DFT results

According to MACE-MPA-0 (machine-learned potential), monoclinic Sn4SeSTe2 in #10 has a unit-cell volume of 235.8 Å³ and a number of atoms in the cell of 8. At the r²SCAN+rVV10 level, Hf2TeO6 in C2/c shows a cell volume V of 448.9 Å³, a number of formula units Z of 4 and a volume per atom of 12.47 Å³. According to r²SCAN, AlTi4N3 MAX phase has a cell volume V (Z = 2) of 180.0 Å³. At the r²SCAN level, rooseveltite (BiAsO4) shows a unit cell volume (24 atoms) of 323.8 Å³.